Simulation summary

[PET-OMat-S (machine-learned potential)] Mo₂NbW [Fm3̄m, #225]: conventional cell volume = 262.5 Å³, number of formula units Z = 4, volume per atom = 16.41 Å³
[r²SCAN] RuZn [Pm3̄m, #221]: conventional cell volume (2 atoms) = 27.02 Å³
[r²SCAN] AgNiTi₄ [P4/mmm, #123]: conventional cell volume = 94.80 Å³, number of formula units Z = 1
[optB86b-vdW] alpha-PbO2 [Pbcn]: conventional cell volume (12 atoms) = 168.4 Å³, volume per atom = 14.03 Å³
[PBE] Hf3Ni7C2 [P63/mmc]: conventional cell volume (Z = 2) = 288.7 Å³
[r2SCAN+rVV10] Br₃I₄Nb₃Se [P3m1, #156]: conventional cell volume (11 atoms) = 320.0 Å³
[r2SCAN+D3] erbium disilicide [P6/mmm, #191]: conventional cell volume (Z = 1) = 54.48 Å³
[r²SCAN] B₇PRu₈ [Amm2, #38]: conventional cell volume = 335.4 Å³, number of atoms in the cell = 32
[r²SCAN] Co₄LaRu [P6̄m2, #187]: conventional cell volume (Z = 1) = 92.88 Å³, volume per atom = 15.48 Å³
[PBEsol] L12 FeNi₃ [Pm3̄m, #221]: conventional cell volume = 42.39 Å³, number of formula units Z = 1
[PBEsol] MgPt₂SrTa [I4̄m2, #119]: conventional cell volume = 211.4 Å³, number of formula units Z = 2
[PBEsol] F₅Li₂MoO [Cm, #8]: conventional cell volume (Z = 2) = 191.6 Å³, volume per atom = 10.64 Å³